Calculated properties

Task: estimate the r²SCAN+rVV10 result for triclinic C₁₉H₁₅FeNO₃ [P-1].
Answer: N 2p orbital occupancy per atom 1.8, DOS-weighted average of E − E_VBM over occupied N 2p states -8.92 eV, H 1s orbital occupancy per atom 0.7, DOS-weighted average of E − E_VBM over occupied H 1s states -6.71 eV, Fe 3d orbital occupancy per atom 6.7 and DOS-weighted average of E − E_VBM over occupied Fe 3d states -0.58 eV

Task: estimate the DFT-r2SCAN result for Sc2HfNb3N6 [C2/m].
Answer: N 2p orbital occupancy per atom 4.1 and occupied N 2p band centre relative to E_F -5.51 eV

Task: estimate the DFT-r2SCAN result for orthorhombic LaHf₄N₆ [Cmcm].
Answer: N 2p orbital occupancy per atom 4.1 and occupied N 2p band centre relative to E_F -4.62 eV

Q: What does r²SCAN+rVV10 give for triclinic C₁₄H₁₂N₂O₃S [P-1]?
A: The C 2p orbital occupancy per atom is 2.8, the DOS-weighted average of E − E_VBM over occupied C 2p states is -5.41 eV, the H 1s orbital occupancy per atom is 0.7, the DOS-weighted average of E − E_VBM over occupied H 1s states is -6.35 eV, the O 2p orbital occupancy per atom is 4.7 and the DOS-weighted average of E − E_VBM over occupied O 2p states is -4.80 eV.